compound & space group & case & functional & result \\
\hline
rosiaite-type SrSb2O6 & - & at a temperature of 600 K & r²SCAN & phonon thermal conductivity along the a axis 6.2 W/m-K; κL,b 6.2 W/m-K; phonon thermal conductivity parallel to c 2.4 W/m-K \\
InNbF6 & R-3m & - & r²SCAN & 2p-projected electron count per F site in the occupied bands 5.5; F 2p-band center vs. VBM (occupied states) -3.29 eV \\
Cr6Re7 & R-3m & - & Meep, on r2SCAN & wire grid polarizer contrast ratio at 193 nm 18.0 dB; wire grid polarizer transmission (193 nm) 42 % \\
Ag3Au3In2 & Pmmm & - & r²SCAN & Im ε_inter at ħω = 0.5 eV 68; Im ε_inter at ħω = 0.75 eV 29; Im ε_inter at ħω = 1 eV 19; Im ε_inter at ħω = 1.25 eV 21; Im ε_inter at ħω = 1.5 eV 16; Im ε_inter at ħω = 2 eV 11 \\